DFT results

crystal & space group & functional & result \\
\hline
Cs4AuSF & I4mm & r2SCAN+rVV10 shifted to the HSE06 gap & ordinary refractive index at 589 nm 2.06; refractive index n_c at 589 nm 2.10 \\
Al3CuNiIr & P4mm, No. 99 & DFT-HSE06 & c33 244.1 GPa; c44 125.9 GPa; Hill-averaged Poisson ratio 0.258; longitudinal wave speed c_L in a polycrystal 6.016 km s⁻¹; polycrystalline transverse sound velocity 3.433 km s⁻¹; Debye temperature from elastic constants 486.4 K \\
GaBa6Si2 & Immm, No. 71 & DFT-r2SCAN & electron count per formula unit in the interstitial region 0.22 \\
P2S3 & Pnma, No. 62 & r2SCAN+D3(BJ) & hole effective mass (harmonic mean over directions) 0.622 m₀ \\